DFT results

Rb2KVI6 (R-3)
functional: r²SCAN+U+rVV10 shifted to the HSE06 gap
refractive index at 589 nm (across c): 2.15
refractive index at 589 nm (along c): 2.49

C$_{22}$H$_{16}$Ag$_4$N$_{14}$O$_{12}$ (P$\bar{1}$)
functional: r²SCAN+rVV10 shifted to the HSE06 gap
refractive index at 589 nm (at 37° from a): 1.65
refractive index at 589 nm (nearly perpendicular to the ab plane): 1.96
refractive index at 589 nm (at 18° from b): 2.02

KNaYF$_5$ (C2/c)
functional: r²SCAN shifted to the HSE06 gap
refractive index at 589 nm (along c): 1.36
refractive index at 589 nm (along b): 1.37
refractive index at 589 nm (perpendicular to the bc plane): 1.38

Na$_2$PbReCl$_8$ (P2/m)
functional: r²SCAN+rVV10 shifted to the HSE06 gap
refractive index at 589 nm (at 39° from a): 1.92
refractive index at 589 nm (at 40° from c): 2.04
refractive index at 589 nm (along b): 2.27

CaMg$_{30}$VO$_{32}$ (P4/mmm)
functional: r²SCAN+U shifted to the HSE06 gap
refractive index at 589 nm (across c): 1.74
refractive index at 589 nm (along c): 1.73

MgIn2Te4 (I-4)
functional: r²SCAN+rVV10 shifted to the HSE06 gap
refractive index at 589 nm (across c): 3.31
refractive index at 589 nm (along c): 3.28

Rb2Pb2Ti2O7 (P-3m1)
functional: r²SCAN shifted to the HSE06 gap
refractive index at 589 nm (across c): 2.01
refractive index at 589 nm (along c): 1.91

RbBi$_2$(SeO$_3$)F$_5$ (P2$_1$/c)
functional: r²SCAN shifted to the HSE06 gap+SOC
refractive index at 589 nm (at 23° from a): 1.89
refractive index at 589 nm (along b): 1.97
refractive index at 589 nm (at 25° from c): 1.98

CaBe$_2$N$_2$ (I4/mcm)
functional: r²SCAN shifted to the HSE06 gap
refractive index at 589 nm (across c): 2.15
refractive index at 589 nm (along c): 2.23

PbS (Cmcm)
functional: r²SCAN+rVV10 shifted to the HSE06 gap
refractive index at 589 nm (along a): 4.56
refractive index at 589 nm (along b): 3.76
refractive index at 589 nm (along c): 4.67
experiment: PbS (Fm-3m): refractive index 3.9 (at 589 nm); PbS (rock salt, Fm-3m): refractive index 4.1 (300 K)

CrPuO$_4$(OH)$_2$ (P$\bar{1}$)
functional: r²SCAN shifted to the HSE06 gap
refractive index at 589 nm (at 59° from a): 2.06
refractive index at 589 nm (at 32° from c): 2.70
refractive index at 589 nm (at 31° from a): 3.36

NdTbCl$_3$ (C2/m)
functional: r²SCAN+rVV10 shifted to the HSE06 gap
refractive index at 589 nm (along b): 2.53
refractive index at 589 nm (at 21° from a): 1.82
refractive index at 589 nm (at 48° from c): 2.85